Calculated properties

[r²SCAN+rVV10 with HSE06 band edges] film of MgAu(100) [Pm-3m] on HfZrO₄(001) [P-1] [baddeleyite (001)] (remark: this method failed a lab check: a barrier's change between two metals on one substrate): n-type barrier height = 0.690 eV, p-type barrier height = 4.68 eV
[r²SCAN+rVV10 with HSE06 band edges] film of BaMoO₃(110) [Pm-3m] on SrHfO₃(001) [Pnma], fit 3 (remark: this method failed a lab check: a barrier's change between two metals on one substrate): n-type barrier height = 2.01 eV, p-type barrier height = 3.73 eV
[r²SCAN] Pd substituting for Ni at the NiSi(101)/Si(111) interface, 1.95×10¹⁴/cm² (remark: a nearly equal site gives another shift; an idealized interface; this method failed its lab check): Schottky barrier height for electrons = 0.37 eV, hole Schottky barrier height = 0.41 eV
[HSE] Mg_Ga at the Pd(001)/GaN(0001) interface, 1.42×10¹⁴/cm² (remark: the cell has a built-in field; a lone dopant may differ; an idealized interface; the same calculation in r2SCAN failed its lab check on Si and Ge): Schottky barrier height for electrons = 1.98 eV, hole Schottky barrier height = 1.21 eV
[r²SCAN+rVV10 with HSE06 band edges] Ru(0001) on Sr2TiO4(001) (K2NiF4 structure) (remark: the interface didn't stay intact): n-type barrier height = 1.38 eV
[r²SCAN+rVV10 with HSE06 band edges] film of Hf(10-10) [P6₃/mmc] on AlGaN₂(010) [Pmc2₁] [wurtzite (10-10)] (remark: this method failed a lab check: a barrier's change between two metals on one substrate): n-type barrier height = 1.99 eV, p-type barrier height = 2.40 eV
[r²SCAN+rVV10 with HSE06 band edges] film of Co₂FeAl(111) [Fm-3m] on La₂O₃(01-11) [P-3m1], fit 2 (remark: this method failed a lab check: a barrier's change between two metals on one substrate): n-type barrier height = 1.58 eV, p-type barrier height = 3.69 eV
[r²SCAN with HSE06 band edges] YGa/Ge(110) (remark: this method failed its lab check): n-type barrier height = 0.55 eV, p-type barrier height = 0.11 eV
[r²SCAN with HSE06 band edges] Zr2Rh on InP(001) (remark: this method failed its lab check): n-type barrier height = 0.29 eV, p-type barrier height = 1.04 eV
[r²SCAN+rVV10 with HSE06 band edges] film of Zr(0001) [P6₃/mmc] on InSb(111)A [F-43m] (remark: this method failed a lab check: a barrier's change between two metals on one substrate): n-type barrier height = 0.0147 eV, p-type barrier height = 0.0741 eV
[r²SCAN with HSE06 band edges] IrGe/α-Ga₂O₃(11-20) (remark: this method failed its lab check): n-type barrier height = 1.59 eV, p-type barrier height = 3.04 eV
[r²SCAN with HSE06 band edges] EuSi2 on 4H-SiC(000-1) (remark: this method failed its lab check): n-type barrier height = 2.05 eV, p-type barrier height = 1.08 eV
[r²SCAN+rVV10 with HSE06 band edges] film of Nb₅Si₃(110) [I4/mcm] on GeTe(110) [Fm-3m] (remark: this method failed a lab check: a barrier's change between two metals on one substrate): n-type barrier height = 0.294 eV, p-type barrier height = -0.0125 eV
[r²SCAN with HSE06 band edges] TiCo₂/ZnO(10-10) (remark: this method failed its lab check): n-type barrier height = -0.28 eV, p-type barrier height = 2.78 eV
[r²SCAN+rVV10 with HSE06 band edges] P213 CoSi(100) on Fm-3m MnO(100) (remark: this method failed a lab check: a barrier's change between two metals on one substrate): n-type barrier height = 0.893 eV, p-type barrier height = 2.12 eV
[r²SCAN+rVV10 with HSE06 band edges] film of HfC(100) [Fm-3m] on ZnS(100) [F-43m] (remark: this method failed a lab check: a barrier's change between two metals on one substrate): n-type barrier height = 2.01 eV, p-type barrier height = 1.40 eV